According to r2SCAN with HSE06 band edges, the point defect Nb_W in cubic WN2 (Fd-3m, no. 227) has a (0/−) charge transition level below the CBM of 1.03 eV.

According to r2SCAN shifted to the HSE06 gap, monoclinic LaY3N4 (P2/c, no. 13) has a theoretical absorption onset relative to the band gap of 0.06 eV, an optical absorption edge at 10 μm⁻¹ (direct transitions only) of 1.40 eV, a direct optical absorption coefficient α at λ = 589 nm of 16 per μm and a maximum theoretical PV efficiency for a 0.5-micrometer-thick absorber (direct absorption only) of 31.2 %.

According to r2SCAN shifted to the HSE06 gap, tetragonal CsKPdH2 (I4mm, no. 107) has a theoretical absorption onset relative to the band gap of 0.28 eV, an optical absorption edge at 10 μm⁻¹ (direct transitions only) of 2.13 eV and a maximum theoretical PV efficiency for a 0.5-micrometer-thick absorber (direct absorption only) of 18.4 %.

According to r²SCAN, the (110) facet of orthorhombic LaAuO3 (Pbcm, no. 57) (top layer 2 O, then La, from the bulk band edges) has a surface ionization potential (IP) of 4.85 eV.

At the r2SCAN+rVV10 level, triclinic C12H20N2O6 (P-1, no. 2) shows an electron band mass of 2.30 mₑ.

According to MACE-MPA-0 (machine-learned potential), trigonal Rh2In3 (P-3m1, no. 164) has a C44 of 42.13 GPa, a Poisson's ratio ν_H in the Hill approximation of 0.301, a polycrystalline longitudinal elastic wave velocity v_l of 4.119 km/s, a polycrystalline transverse sound velocity of 2.197 km/s and a Θ_D (elastic) of 269.5 K.

According to r²SCAN, the (010) surface of CaMgGe2O6 (C2/c) (ending in 2 O over Ca) has an outward displacement of the outermost O atoms relative to the slab centre of -0.01 angstrom.

At the EAM (force field) level, Co4PdNi (P-6m2) shows a C44 of 51.92 GPa, a Poisson's ratio ν_H in the Hill approximation of 0.351, a polycrystalline longitudinal elastic wave velocity v_l of 5.182 km/s, a polycrystalline transverse sound velocity of 2.483 km/s and a Θ_D (elastic) of 364.6 K.

According to r2SCAN+rVV10 shifted to the HSE06 gap, monoclinic C10H8O4 (C2/c, no. 15) has an optical absorption edge at 1 μm⁻¹ (direct transitions only) of 5.72 eV, a theoretical absorption onset relative to the band gap of 0.09 eV, an optical absorption edge at 10 μm⁻¹ (direct transitions only) of 5.77 eV, a direct optical absorption coefficient α at λ = 589 nm of 0.00 per μm and a maximum theoretical PV efficiency for a 0.5-micrometer-thick absorber (direct absorption only) of 0.0 %.

According to r2SCAN+U, FeWO4 (Cmmm) has an electron band mass of 2.10 mₑ.

According to r2SCAN+rVV10, amorphous As50P9S32Sb9 (remark: a learned potential made the glass; this method failed its lab check; its conductivities tend to be low) has an Allen–Feldman κ at 600 K of 0.167 W/m·K.

According to r²SCAN, Ag7ZnCr8Hf8S32 (Fmm2) (remark: the magnetic order is undecided) has a highest magnetic moment on any atom of 2.84 Bohr magnetons, a spontaneous magnetization of 0.25 T, a magnitude of the spin polarisation P at the Fermi energy of 51 % and an energy advantage of parallel spin alignment over the best alternative arrangement of 1 meV per magnetic atom.

According to r2SCAN+rVV10, Cs2EuAt4 (I4/mmm) has a mean atoms-in-molecules (AIM) basin volume for Cs of 45.1 Å^3, a mean atoms-in-molecules (AIM) basin volume for Eu of 21.7 Å^3 and a mean atoms-in-molecules (AIM) basin volume for At of 64.4 Å^3.

At the r²SCAN level, the Ga_Al–N_O pair in θ-Al2O3 (C2/m, no. 12) shows a metastable (3+/2+) charge transition level above the VBM of -0.47 eV.

At the SCAN level, cubic CsMnBr3 (Pm-3m, no. 221) (remark: doubtful: it includes the strain energy of another functional's geometry) shows a formation enthalpy of -1.66 eV per atom.

According to r²SCAN, rhombohedral Sc2MgPd4Ga (R-3m, no. 166) has an absorptive part of the interband relative permittivity at 3 eV of 8.6 and an absorptive part of the interband relative permittivity at 5 eV of 9.2.